First-principles data

Within DFT-r2SCAN, LaCuO2 in P6_3/mmc (at T = 300 K) is found to have a frequency below which heat is carried in 100 nm grains (50%) of 61 cm-1 and a frequency below which heat is carried in 100 nm grains (90%) of 149 cm-1. Ba2Sr(BO3)2 in C2/m (at 300 K) was studied in DFT-r2SCAN, where its frequency below which heat is carried in 100 nm grains (50%) equals 54 cm-1 and its frequency below which heat is carried in 100 nm grains (90%) equals 204 cm-1. Ti2Pt2InBi in I-42d (at T = 600 K) was studied in DFT-r2SCAN, where its frequency below which heat is carried in 100 nm grains (50%) equals 51 cm-1 and its frequency below which heat is carried in 100 nm grains (90%) equals 104 cm-1. Within DFT-r2SCAN, Mg2ZnAs2 in P3m1 (at T = 300 K) is found to have a frequency below which heat is carried in 100 nm grains (50%) of 65 cm-1 and a frequency below which heat is carried in 100 nm grains (90%) of 137 cm-1. Within r²SCAN+rVV10, chalcopyrite LiGaTe2 in I-42d (at T = 300 K) is found to have a frequency below which heat is carried in 100 nm grains (50%) of 39 cm-1 and a frequency below which heat is carried in 100 nm grains (90%) of 82 cm-1. Within DFT-r2SCAN, Na2Cu3Ge4O12 in P-1 (at 600 K) is found to have a frequency below which heat is carried in 100 nm grains (50%) of 60 cm-1 and a frequency below which heat is carried in 100 nm grains (90%) of 267 cm-1. Mg2FeNbO6 in R3 (at T = 300 K) was studied in r²SCAN+U, where its frequency below which heat is carried in 100 nm grains (50%) equals 104 cm-1 and its frequency below which heat is carried in 100 nm grains (90%) equals 239 cm-1. tetragonal ZrOS (at T = 600 K) was studied in DFT-r2SCAN, where its frequency below which heat is carried in 100 nm grains (50%) equals 165 cm-1 and its frequency below which heat is carried in 100 nm grains (90%) equals 471 cm-1. Mg2TeSe in P3m1 (at 300 K) was studied in r²SCAN+rVV10, where its frequency below which heat is carried in 100 nm grains (50%) equals 58 cm-1 and its frequency below which heat is carried in 100 nm grains (90%) equals 101 cm-1. Ba2IrO4 in I4_1/acd (at T = 300 K) was studied in DFT-r2SCAN, where its frequency below which heat is carried in 100 nm grains (50%) equals 63 cm-1 and its frequency below which heat is carried in 100 nm grains (90%) equals 325 cm-1. Zn2InPN4 in Pmn21 (at 300 K) was studied in DFT-r2SCAN, where its frequency below which heat is carried in 100 nm grains (50%) equals 85 cm-1 and its frequency below which heat is carried in 100 nm grains (90%) equals 159 cm-1. Within DFT-r2SCAN, MgAgAs-type ScAuSn (at T = 300 K) is found to have a frequency below which heat is carried in 100 nm grains (50%) of 61 cm-1 and a frequency below which heat is carried in 100 nm grains (90%) of 136 cm-1. Within r²SCAN+rVV10, AgAlSiSe4 in I-4 (at T = 300 K) is found to have a frequency below which heat is carried in 100 nm grains (50%) of 38 cm-1 and a frequency below which heat is carried in 100 nm grains (90%) of 123 cm-1. normal spinel Mg2SnO4 in Fd-3m (at 300 K) was studied in DFT-r2SCAN, where its frequency below which heat is carried in 100 nm grains (50%) equals 117 cm-1 and its frequency below which heat is carried in 100 nm grains (90%) equals 312 cm-1. Within DFT-r2SCAN, ScOF in P2_1/c (at T = 600 K) is found to have a frequency below which heat is carried in 100 nm grains (50%) of 119 cm-1 and a frequency below which heat is carried in 100 nm grains (90%) of 421 cm-1. Within DFT-r2SCAN, ordered CuGaTe0.5S1.5 in C2 (at T = 300 K) is found to have a frequency below which heat is carried in 100 nm grains (50%) of 49 cm-1 and a frequency below which heat is carried in 100 nm grains (90%) of 112 cm-1.